Simulation summary

Task: estimate the a learned potential, harmonic, on a structure that the potential relaxed and DFT didn't result for FeTi2P3O12 in #161 (element: Fe).
Answer: frequency of the softest zone-centre optic mode with a machine-learning interatomic potential (negative when imaginary) 96 cm⁻¹, ML-potential frequency of the top Gamma-point phonon excluding the LO shift 1196 cm⁻¹, lowest phonon frequency at cell-doubling wavevectors from a machine-learning potential (negative if imaginary) 64 cm⁻¹, most negative phonon frequency (MLIP, 0 if no imaginary modes) 0 cm⁻¹, MLIP maximum phonon frequency 1198 cm⁻¹ and first moment of the normalised phonon DOS from a machine-learned potential 498 cm⁻¹